Simulation summary

Q: What does r²SCAN+rVV10 give for Sb4Te3 (R-3m) (at 300 K)?
A: The phonon frequency below which 50% of the heat is carried for a grain size of 100 nm is 47 cm⁻¹ and the phonon frequency below which 90% of the heat is carried for a grain size of 100 nm is 115 cm⁻¹.

Task: estimate the r²SCAN+U result for CaNi2TeO6 (R3) (at 300 K).
Answer: phonon frequency below which 50% of the heat is carried for a grain size of 100 nm 86 cm⁻¹ and phonon frequency below which 90% of the heat is carried for a grain size of 100 nm 182 cm⁻¹

Q: What does r²SCAN+U give for CoMnSeO6 (C2/c) (at 300 K)?
A: The phonon frequency below which 50% of the heat is carried for a grain size of 100 nm is 131 cm⁻¹ and the phonon frequency below which 90% of the heat is carried for a grain size of 100 nm is 271 cm⁻¹.

Q: What does r²SCAN+rVV10 give for the magnesium zinc tin arsenide MgZnSn2As4 (I-4) (at 600 K)?
A: The phonon frequency below which 50% of the heat is carried for a grain size of 100 nm is 48 cm⁻¹ and the phonon frequency below which 90% of the heat is carried for a grain size of 100 nm is 113 cm⁻¹.

Task: estimate the r2SCAN result for SiS2 (Pna21) (at 600 K).
Answer: phonon frequency below which 50% of the heat is carried for a grain size of 100 nm 71 cm⁻¹ and phonon frequency below which 90% of the heat is carried for a grain size of 100 nm 231 cm⁻¹

Q: What does r²SCAN+rVV10 give for the platinum selenide PtSe4 (P21/c) (at 600 K)?
A: The phonon frequency below which 50% of the heat is carried for a grain size of 100 nm is 43 cm⁻¹ and the phonon frequency below which 90% of the heat is carried for a grain size of 100 nm is 118 cm⁻¹.

Task: estimate the r²SCAN+U result for the barium cobalt fluoride Ba2CoF6 (P-1) (at 300 K).
Answer: phonon frequency below which 50% of the heat is carried for a grain size of 100 nm 53 cm⁻¹ and phonon frequency below which 90% of the heat is carried for a grain size of 100 nm 273 cm⁻¹

Q: What does r2SCAN give for Na2MgGeO4 (Pc) (at 600 K)?
A: The phonon frequency below which 50% of the heat is carried for a grain size of 100 nm is 70 cm⁻¹ and the phonon frequency below which 90% of the heat is carried for a grain size of 100 nm is 185 cm⁻¹.

Q: What does r²SCAN+U give for the tungsten molybdenum oxide WMo2O6 (P42/mnm) (at 300 K)?
A: The phonon frequency below which 50% of the heat is carried for a grain size of 100 nm is 103 cm⁻¹ and the phonon frequency below which 90% of the heat is carried for a grain size of 100 nm is 242 cm⁻¹.

Q: What does r²SCAN+U give for the lithium nickel tungsten oxide Li2NiW2O8 (P-1) (at 600 K)?
A: The phonon frequency below which 50% of the heat is carried for a grain size of 100 nm is 76 cm⁻¹ and the phonon frequency below which 90% of the heat is carried for a grain size of 100 nm is 375 cm⁻¹.

Q: What does r2SCAN give for the calcium magnesium sulfide CaMg5S6 (C2/m) (at 300 K)?
A: The phonon frequency below which 50% of the heat is carried for a grain size of 100 nm is 119 cm⁻¹ and the phonon frequency below which 90% of the heat is carried for a grain size of 100 nm is 251 cm⁻¹.

Task: estimate the r2SCAN result for TiRuIrGa intermetallic (F-43m) (at 600 K).
Answer: phonon frequency below which 50% of the heat is carried for a grain size of 100 nm 101 cm⁻¹ and phonon frequency below which 90% of the heat is carried for a grain size of 100 nm 215 cm⁻¹

Task: estimate the r2SCAN result for the bismuth ruthenium sulfide BiRuS (P21/c) (at 300 K).
Answer: phonon frequency below which 50% of the heat is carried for a grain size of 100 nm 62 cm⁻¹ and phonon frequency below which 90% of the heat is carried for a grain size of 100 nm 112 cm⁻¹

Q: What does r²SCAN+U give for monoclinic strontium cobalt tungstate (at 300 K)?
A: The phonon frequency below which 50% of the heat is carried for a grain size of 100 nm is 71 cm⁻¹ and the phonon frequency below which 90% of the heat is carried for a grain size of 100 nm is 357 cm⁻¹.

Q: What does r2SCAN give for KLi4NbO5 (P-1) (at 600 K)?
A: The phonon frequency below which 50% of the heat is carried for a grain size of 100 nm is 70 cm⁻¹ and the phonon frequency below which 90% of the heat is carried for a grain size of 100 nm is 371 cm⁻¹.

Task: estimate the r2SCAN result for the barium scandium iridium oxide Ba2ScIrO6 (Fm-3m) (at 300 K).
Answer: phonon frequency below which 50% of the heat is carried for a grain size of 100 nm 85 cm⁻¹ and phonon frequency below which 90% of the heat is carried for a grain size of 100 nm 259 cm⁻¹

Q: What does r2SCAN give for Sr4OF6 (P42/nmc) (at 300 K)?
A: The phonon frequency below which 50% of the heat is carried for a grain size of 100 nm is 67 cm⁻¹ and the phonon frequency below which 90% of the heat is carried for a grain size of 100 nm is 151 cm⁻¹.

Task: estimate the r2SCAN result for AgSnTeO6 (C2/c) (at 600 K).
Answer: phonon frequency below which 50% of the heat is carried for a grain size of 100 nm 68 cm⁻¹ and phonon frequency below which 90% of the heat is carried for a grain size of 100 nm 201 cm⁻¹

Task: estimate the r2SCAN result for winstanleyite (titanium tellurite) (at 300 K).
Answer: phonon frequency below which 50% of the heat is carried for a grain size of 100 nm 65 cm⁻¹ and phonon frequency below which 90% of the heat is carried for a grain size of 100 nm 350 cm⁻¹

Task: estimate the r2SCAN result for the thallium neodymium molybdenum oxide TlNdMo2O8 (P4/nnc) (at 300 K).
Answer: phonon frequency below which 50% of the heat is carried for a grain size of 100 nm 93 cm⁻¹ and phonon frequency below which 90% of the heat is carried for a grain size of 100 nm 321 cm⁻¹

Task: estimate the r2SCAN result for NaYRuH6 (F-43m) (at 600 K).
Answer: phonon frequency below which 50% of the heat is carried for a grain size of 100 nm 101 cm⁻¹

Q: What does r2SCAN give for Sr5Si2N6 (C2/c) (at 600 K)?
A: The phonon frequency below which 50% of the heat is carried for a grain size of 100 nm is 91 cm⁻¹ and the phonon frequency below which 90% of the heat is carried for a grain size of 100 nm is 645 cm⁻¹.

Task: estimate the r²SCAN+U result for the rubidium manganese oxide Rb3MnO3 (P21/c) (at 300 K).
Answer: phonon frequency below which 50% of the heat is carried for a grain size of 100 nm 39 cm⁻¹ and phonon frequency below which 90% of the heat is carried for a grain size of 100 nm 348 cm⁻¹

Q: What does r²SCAN+U give for SrCo2(PO4)2 (P-1) (at 300 K)?
A: The phonon frequency below which 50% of the heat is carried for a grain size of 100 nm is 50 cm⁻¹ and the phonon frequency below which 90% of the heat is carried for a grain size of 100 nm is 133 cm⁻¹.

Task: estimate the r²SCAN+rVV10 result for CdS (R3m) (at 300 K).
Answer: phonon frequency below which 50% of the heat is carried for a grain size of 100 nm 50 cm⁻¹ and phonon frequency below which 90% of the heat is carried for a grain size of 100 nm 112 cm⁻¹

Task: estimate the r²SCAN+rVV10 result for the barium strontium sulfide BaSrS2 (P4/nmm) (at 600 K).
Answer: phonon frequency below which 50% of the heat is carried for a grain size of 100 nm 61 cm⁻¹ and phonon frequency below which 90% of the heat is carried for a grain size of 100 nm 120 cm⁻¹

Q: What does r2SCAN give for the lanthanum iridium oxide LaIrO3 (Pnma) (at 600 K)?
A: The phonon frequency below which 50% of the heat is carried for a grain size of 100 nm is 73 cm⁻¹ and the phonon frequency below which 90% of the heat is carried for a grain size of 100 nm is 193 cm⁻¹.

Task: estimate the r2SCAN result for Hf2N2S (P63/mmc) (at 600 K).
Answer: phonon frequency below which 50% of the heat is carried for a grain size of 100 nm 99 cm⁻¹ and phonon frequency below which 90% of the heat is carried for a grain size of 100 nm 230 cm⁻¹

Task: estimate the r²SCAN+rVV10 result for InPSe3S (P1) (at 600 K).
Answer: phonon frequency below which 50% of the heat is carried for a grain size of 100 nm 34 cm⁻¹ and phonon frequency below which 90% of the heat is carried for a grain size of 100 nm 61 cm⁻¹

Q: What does r2SCAN give for LiZn(CO3)(OH) (Pmn21) (at 300 K)?
A: The phonon frequency below which 50% of the heat is carried for a grain size of 100 nm is 71 cm⁻¹ and the phonon frequency below which 90% of the heat is carried for a grain size of 100 nm is 165 cm⁻¹.

Task: estimate the r2SCAN result for the nickel aluminum sulfide NiAl2S4 (P4122) (at 300 K).
Answer: phonon frequency below which 50% of the heat is carried for a grain size of 100 nm 86 cm⁻¹ and phonon frequency below which 90% of the heat is carried for a grain size of 100 nm 197 cm⁻¹

Q: What does r²SCAN+rVV10 give for the cesium cadmium gold sulfide CsCdAuS2 (Cmme) (at 300 K)?
A: The phonon frequency below which 50% of the heat is carried for a grain size of 100 nm is 34 cm⁻¹ and the phonon frequency below which 90% of the heat is carried for a grain size of 100 nm is 99 cm⁻¹.